| compound | space group | theory | result |
|---|---|---|---|
| NbZr | P4/nmm | HSE03 | volume of the conventional unit cell (4 atoms) 82.09 Å³; volume per atom 20.52 Å³ |
| Ge2Sb2SeTe4 | Cm | GGA-PBEsol | volume of the conventional unit cell 520.1 Å³; number of formula units Z 2 |
| Zn3Mg2O5 | R3m | vdW-DF2 | volume of the conventional unit cell (hexagonal axes) 386.5 Å³; number of formula units Z 3 |
| InSb-I | - | GGA-PBEsol | volume of the conventional unit cell (8 atoms) 277.0 Å³; volume per atom 34.62 Å³ |
| BiSbSSe2 | P3m1 | HSE06+D3(BJ) | volume of the conventional unit cell (Z = 1) 129.9 Å³; volume per atom 25.98 Å³ |
| LiRbS | P4/nmm | GGA-PBEsol | volume of the conventional unit cell 137.2 Å³; number of formula units Z 2; volume per atom 22.86 Å³ |
| Mg2YIn3 | Cmmm | GGA-PBEsol | volume of the conventional unit cell (12 atoms) 275.6 Å³ |
| Ir4Fe3NaO12 | Immm | PBE+U | volume of the conventional unit cell 443.2 Å³; number of formula units Z 2 |